DFT results

Sr2AgZn7 (P-4m2) / r2SCAN / mean Bader basin volume (Sr) 19.4 Å³ / mean Bader basin volume (Ag) 23.7 Å³ / mean Bader basin volume (Zn) 20.2 Å³
hexagonal chromium indium carbide Cr2InC (P63/mmc), in the V2InC lattice / AM05 / density of states within about 0.2 eV of the Fermi level 1.099 states/eV per atom / spin polarisation near the Fermi level 14.18 % / largest spin moment on one atom 0.777 μB
monoclinic hafnium telluride HfTe3 (P21/m) / rev-vdW-DF2 / volume 28.8 Å³/atom
hexagonal silver cobalt oxide AgCoO2 (P63/mmc), H interstitial, Δμ at the growth limit of lowest defect ΔH_f / r2SCAN with HSE06 band edges (remark: further charges may be stable) / formation energy with Fermi level in mid gap 1.75 eV
beta-P4S5 / r2SCAN+D4 / magnetic moment 0.00 μB/atom
elpasolite K2NaCrF6 / r2SCAN+U / electrons per atom (filled shells, K 3p) 6.0 / band centre from the valence band top (filled shells, K 3p) -11.73 eV / electrons per atom (filled shells, Cr 3d) 3.9 / band centre from the valence band top (filled shells, Cr 3d) -2.06 eV / electrons per atom (filled shells, F 2p) 5.7 / band centre from the valence band top (filled shells, F 2p) -3.50 eV
cubic barium gallium germanide BaGa12Ge4 (Im-3) / r2SCAN / mean Bader charge (Ba) 1.25 e / mean Bader charge (Ga) 0.10 e / mean Bader charge (Ge) -0.61 e
CoIr2 (I4/mmm) / r2SCAN / reflectance (450 nm) 71 % / reflectance (550 nm) 74 % / reflectance (633 nm) 75 % / reflectance (650 nm) 75 %
L12 Pd3Sn, (111)-plane biaxial strain: +1.5% / HSE06 / energy relative to the unstrained cell 6.716 meV/atom / mean in-plane stress, positive in tension 3.968 GPa
tetragonal HfTiPd2Ni2Al2 (P-4m2), superlattice with a 1 + 1 repeat / MACE-MPA-0 (machine-learned potential) / formation energy -0.67 eV/atom
monoclinic calcium tantalum oxide Ca4Ta2O9 (P21/c), La atom occupying a Ca lattice site, Wyckoff 4e, x = 0.29, y = 0.5, z = 0.77 / r2SCAN with HSE06 band edges (remark: further charges may be stable) / zero phonon line (hole capture at charge 0) 4.90 eV / relaxation energy (hole capture at charge 0) 0.87 eV / mean phonon energy (hole capture at charge 0) 79 meV / lower bound on the Huang Rhys factor (hole capture at charge 0) 11.0 / classical barrier to nonradiative capture (hole capture at charge 0) 4.68 eV / emission peak if radiative (hole capture at charge 0) 4.03 eV
rhombohedral lanthanum yttrium boride LaY2B6 (R-3m) / r2SCAN / volume 12.9 Å³/atom
Sr2PO3N (Pnma), Sr vacancy, site 4c at 0.16 0.25 0.58, in the growth that favours it most / r2SCAN with HSE06 band edges / formation energy with Fermi level at valence band top (charge +2) 2.80 eV / formation energy with Fermi level at valence band top (charge +1) 3.55 eV / formation energy with Fermi level at valence band top (charge -1) 5.38 eV / formation energy with Fermi level at valence band top (charge -2) 6.96 eV
monoclinic yttrium cobalt titanium oxide Y2CoTiO6 (P21/c), for T = 300 K / r2SCAN+U / median free path (heat carriers) 38 nm / median speed (heat carriers) 3.5 km/s / median lifetime (heat carriers) 8.5 ps
tetragonal magnesium indium gallium telluride MgInGaTe4 (I-4), electrons / HSE06 + spin-orbit coupling / highest power factor over relaxation time (with a coefficient of at least 100 microvolt per K, 300 K) 10 ×10¹⁰ W/(m K² s)
Cs2HgGeTe4 (I-42m) / r2SCAN+rVV10 / electron mass (in the ab plane) 0.36 m_e / electron mass (along c) 0.39 m_e
tetragonal bismuth tin selenide BiSn4Se5 (I4) / r2SCAN+rVV10 / mean Bader basin volume (Bi) 26.6 Å³ / mean Bader basin volume (Sn) 24.4 Å³ / mean Bader basin volume (Se) 30.0 Å³
trigonal BaHoIO6 (P312) / r2SCAN (remark: 4f levels left out) / energy above hull 0.0 meV/atom / density 5.78 g/cm³ / formation energy with spin-orbit coupling -2.079 eV/atom
tetragonal Na4OBr2 (I4/mmm) / r2SCAN / mean on site force constant (Na) 49 N/m / mean on site force constant (O) 121 N/m / mean on site force constant (Br) 30 N/m
ThCu2Si2 (I4/mmm), (112) surface / r2SCAN / surface energy 1.50 J/m2
rhombohedral manganese indium tin sulfide MnIn4SnS8 (R3m) / r2SCAN / plasma frequency 1.56 eV / rms Fermi velocity 5.27 ×10⁵ m/s / resistivity times mean free path 111 ×10⁻¹⁶ Ω m² / lowest plasma frequency 1.50 eV / highest plasma frequency 1.59 eV / resistivity times mean free path along best axis 106 ×10⁻¹⁶ Ω m²
rhombohedral lithium cobalt oxide Li3Co4O8 (R-3m) / HSE06 / calculated least direct gap 2.78 eV
monoclinic indium hafnium nitride InHf3N5 (Cm) / r2SCAN / formation energy -1.41 eV/atom
Ba8AuTa7O16N8 (P4mm) / r2SCAN / density 8.58 g/cm³ / energy above competing phases 227 meV/atom / cohesive energy 6.32 eV/atom